MgAl$_{2}$SiN$_{4}$ [I-42m, tetragonal] by PBEsol, with the gap widened to HSE06's => optical dielectric constant ε$_{∞}$ with the gap opened to match HSE06 4.1, total (electronic + ionic) dielectric constant with the gap shifted to that of HSE06 8.0